Computed values

GaV2O5 (C2/c), at 300 K; r2SCAN+U; median group velocity vg of the heat carriers in the direction of maximum thermal conductivity 2.5 km s⁻¹; median relaxation time of heat-carrying phonons along the highest-κ direction 1.7 ps
TiHg, (101) film, about 14 Å thick; WC; density of states within about 0.2 eV of the Fermi energy 1.163 states/eV per atom; spin polarization near the Fermi level 1.01 %; maximum local spin moment 1.247 Bohr magnetons